First-principles data

With PBEsol, we obtain for Ag2AuSb4 in No. 12 (+1% (001) biaxial strain) a volume of 24 Å³/atom.

Calculations on the Ir3B2 (11-20) surface in No. 167 with r²SCAN yield a specific surface energy of 1.5 J m-2.

Calculations on Ba_{Rb} in Rb4ThMo4O16 in No. 15 (Wyck. 8f, x/a = 0.23, y/b = 0.25, z/c = 0.65) with r²SCAN with HSE06 band edges (remark: further charges may be stable) yield a N_unpaired (q = +1) of 0.00 and a N_unpaired (q = 0) of 1.

With r²SCAN with HSE06 band edges, we obtain for an AgZn/a-Al2O3 gate stack (remark: a learned potential made the glass; doubtful) a p-type Schottky barrier of 4.436 eV.

With r²SCAN, we obtain for AgHfF5 in Immm a formation enthalpy of -3.2 eV per atom.

Calculations on MoP2 in Cmc21 (-1.5% uniaxial strain along [100], other dimensions held) with HSE06 yield a lowest zone-center optical phonon frequency (negative if imaginary) of 228.0 1/cm.

Calculations on the Pd5AlGe (101) surface in No. 123 with r²SCAN (remark: on (101), nearest to Pd) yield an energy barrier for H2S dissociation from the molecularly adsorbed state (r²SCAN) of 0.26 eV, a r2SCAN saddle-point energy for H2S dissociation of -0.56 eV and an E_ads(dissociated H2S, adjacent fragments, r2SCAN) of -1.07 eV.

With r²SCAN with HSE06 band edges, we obtain for Al_{Ti} in Ruddlesden–Popper Sr3Ti2O7 a 0–0 transition energy for electron capture starting from charge state 0 of 2.72 eV, a Franck–Condon shift for electron capture at charge 0 of 1.09 eV, a ⟨ħω⟩ (e⁻ capture, initial q = 0) of 59 meV, a lower-bound Huang-Rhys factor for capture of an electron by the defect with charge 0 of 18.3, a configuration-coordinate crossing-point barrier for electron capture by the 0 charge state of 0.61 eV and a peak emission energy E_em for electron capture at charge 0 (if radiative) of 1.64 eV.

With r²SCAN, we obtain for PrOs2B2 in No. 70 an interband ε_2 averaged over 800–2500 nm of 23.

With r²SCAN, we obtain for Na2ZnCl4 in Pnma a vib. free energy (50 K) of 28 meV/atom, a vib. free energy (100 K) of 23 meV/atom, a vib. free energy (200 K) of 0.0 meV/atom, a vib. free energy (298 K) of -33 meV/atom, a vib. free energy (600 K) of -178 meV/atom and a vib. free energy (1000 K) of -430 meV/atom.

With r²SCAN+U, we obtain for Cr4V2O9 in No. 165 (temperature: 600 K) a cubic-to-harmonic force ratio in percent at classical thermal displacements of 21, a percentage of the inverse lifetime of heat-carrying phonons due to four-phonon collisions of 5 and a percentage of κ_lat carried by phonon coherences of 11.

Calculations on the Cr2InCl6 (11-20) surface in No. 162 (9.3 Å slab) with LDA yield a maximum spin magnetic moment on a single atom of 3.452 μ_B.

Calculations on Tl2InH3F6 in No. 12 with PET-MAD-S 1.6 (machine-learned potential) (remark: doubtful: the cell and its end members may not have kept one structure) yield a ΔE_mix vs. R-3m TlHF2 and R-3m InHF2 of 0.159 meV/atom.

Calculations on CsKPtF6 in No. 163 with r²SCAN yield an electron effective mass in the ab plane of 25 m_e and a conduction-band effective mass along c of 16 m_e.

With MS-PBEl, we obtain for NiV2S6 in No. 12 (remark: doubtful: it includes the strain energy of another functional's geometry) a formation enthalpy of -0.5 eV per atom.

With r²SCAN with spin–orbit coupling, we obtain for conduction electrons in LuAuGe in No. 186 (remark: The undoped crystal's own electrons and holes change the coefficient by 10 μV/K or more up to 10²¹ per cm³ at 300 K, up to 10²¹ at 600 K and up to 10²¹ at 900 K, and the second set's often at heavier doping and lower temperature too. Those values hang on the overlap, and on giving electrons and holes the same relaxation time. r2SCAN can close a real gap) a thermopower at room temperature for a doping level of 1e+18 cm⁻³ of -46 uV/K, a thermopower at room temperature for a doping level of 1e+19 cm⁻³ of -47 uV/K, a thermopower at room temperature for a doping level of 1e+20 cm⁻³ of -57 uV/K and a thermopower at room temperature for a doping level of 1e+21 cm⁻³ of -61 uV/K.

Calculations on electrons in Mg3HgO4 in Cmmm with r²SCAN with spin–orbit coupling yield a thermopower at room temperature for a doping level of 1e+18 cm⁻³ of -324 uV/K, a thermopower at room temperature for a doping level of 1e+19 cm⁻³ of -144 uV/K and a thermopower at room temperature for a doping level of 1e+20 cm⁻³ of -39 uV/K.

Calculations on Mg3Hg2Se5 in No. 119 with r²SCAN and r²SCAN+rVV10 yield a high-frequency dielectric constant of 6.31, a phonon contribution to the static permittivity of 5.22, a refractive index (RI) of 2.51, an optical birefringence of 0.171, a reflectance in the transparent region below the gap of 0.185 and an electronic polarizability volume of 41.5 Å³ per formula unit.

With r²SCAN with HSE06's shift, we obtain for glassy Hf0.76Zr0.11Si0.07Ti0.06O2 (remark: a learned potential made the glass) a theoretical Tauc band gap of 4.627 eV and a n(633 nm) of 2.081.

Calculations on hcp lutecium (uniaxially strained by +1.5% along [11-20], zero transverse strain) with vdW-DF2 yield a lowest zone-center optical phonon frequency (negative if imaginary) of 67.85 1/cm.

With DD-RSH-CAM, we obtain for H_{i} in Ca3Al2P4 in No. 15 a transition level ε(+1/-1) measured from the VBM of 1.30 eV and a transition level ε(+1/-1) measured down from the CBM of 0.83 eV.

Calculations on V2Fe3Zn2 in No. 65 with r²SCAN yield a volume of 13 Å³/atom.

Calculations on V_{S} in AgHg2GaS4 in No. 121 (at the chemical potential limit most favorable to the defect) with r²SCAN with HSE06 band edges (remark: further charges may be stable) yield a defect formation energy of the +2 charge state for E_F at the valence band edge of -0.25 eV and a defect formation energy of the 0 charge state for E_F at the valence band edge of 1.14 eV.

With HSE06, we obtain for LuHPo in No. 187 a theoretical electronic band gap of 1.8 eV.